DFT results

Calculations on CoAs₂O₆ in No. 162 with RPA@r²SCAN (remark: not the ground state) yield a formation energy of -1.44 eV/atom.
With PBEsol, we obtain for LiTa₆C₆F₂ in No. 115 a formation energy of -1.12 eV/atom.